DFT results

Crystal, Space group, Method, Isochoric molar heat capacity at 50 K [J/(mol K)], Isochoric molar heat capacity at 100 K [J/(mol K)], Isochoric molar heat capacity at 200 K [J/(mol K)], Isochoric molar heat capacity at 298 K [J/(mol K)], Isochoric molar heat capacity at 600 K [J/(mol K)], Isochoric molar heat capacity at 1000 K [J/(mol K)]
CaPdIrO₆, "P-31c, #163", r²SCAN, 23.4, 63.9, 128.7, 166.5, 207.0, 217.8